Computed values

| compound | symmetry | system | functional | HSE06 refractive index at 193 nm | optical birefringence at a wavelength of 193 nm based on the HSE06 electronic structure |
|---|---|---|---|---|---|
| Bi8SiF6 | P422 | wavelength: 193 | hybrid DFT (HSE06) | 0.84 | 0.407 |